Computed values

Q: What does r²SCAN give for Ga2IrHf in Cmcm?
A: The magnetic moment per formula unit is 0.00 μB.

Task: estimate the r2SCAN+D3 result for RbCH4(HF2) in Cmc21.
Answer: magnetic moment per formula unit 0.00 μB

Task: estimate the HSE06 result for Co3CaSiGe3O12 in R-3 (remark: another spin order may be lower).
Answer: magnetic moment per formula unit 9.0 μB

Q: What does PBE give for Rh4CdSbAs2 in P4/mmm?
A: The magnetic moment per formula unit is 0.00 μB.

Task: estimate the r²SCAN result for V8Ti in I4/mmm.
Answer: magnetic moment per formula unit 0.00 μB

Q: What does PBEsol give for Sn3Co2V in Cmmm (remark: another spin order may be lower)?
A: The magnetic moment per formula unit is 1.89 μB.

Task: estimate the r2SCAN+rVV10 result for InAuY2 in Fm-3m.
Answer: magnetic moment per formula unit 0.00 μB

Task: estimate the r2SCAN+rVV10 result for Ag3Sc2Sb3 in Imm2.
Answer: magnetic moment per formula unit 0.00 μB

Q: What does r²SCAN give for Zn16Tl15Li16KS32 in P1?
A: The magnetic moment per formula unit is 0.00 μB.

Q: What does r²SCAN give for HfGe in Cmcm?
A: The magnetic moment per formula unit is 0.00 μB.

Task: estimate the r²SCAN result for Zr2NbCr3N6 in P3m1 (remark: another spin order may be lower).
Answer: magnetic moment per formula unit 7.62 μB

Q: What does PBE give for Bi2PtSr4 in I-42d?
A: The magnetic moment per formula unit is 0.00 μB.

Q: What does r2SCAN+rVV10 give for Sn3AlInN4 in P3m1 (remark: the magnetic order is undecided)?
A: The magnetic moment per formula unit is 0.49 μB.

Task: estimate the PBE result for L10 PtNi.
Answer: magnetic moment per formula unit 0.98 μB

Task: estimate the r²SCAN result for Sc7Si3 in P4/mmm (remark: the magnetic order is undecided).
Answer: magnetic moment per formula unit 0.48 μB

Task: estimate the r²SCAN result for Hf3VS4Se4 in Pm (remark: another spin order may be lower).
Answer: magnetic moment per formula unit 1.10 μB

Task: estimate the TASK result for Mg4VO5 in I4/m (remark: not the ground state).
Answer: magnetic moment per formula unit 3.0 μB

Task: estimate the HSE06 result for ScSbO4 in C2/c.
Answer: magnetic moment per formula unit 0.00 μB

Q: What does r²SCAN give for Mn5Ge3N8 in P2221?
A: The magnetic moment per formula unit is 3.00 μB.

Task: estimate the HSE06 result for GaSe in Fd-3m.
Answer: magnetic moment per formula unit 0.00 μB

Task: estimate the r²SCAN result for In2CoSc3 in P4/mmm.
Answer: magnetic moment per formula unit 0.62 μB

Task: estimate the r²SCAN result for AuNaO2 in P21/c.
Answer: magnetic moment per formula unit 0.00 μB

Task: estimate the r2SCAN+rVV10 result for CsBe2BO3F2 in R32.
Answer: magnetic moment per formula unit 0.00 μB

Task: estimate the rev-vdW-DF2 result for In4Mn2Sc in I4/mmm (remark: another spin order may be lower).
Answer: magnetic moment per formula unit 5.96 μB